Formula  Space group  Method  Spin moment at the Mo site [Bohr magnetons]
MoF5  C2/m  r2SCAN  0.47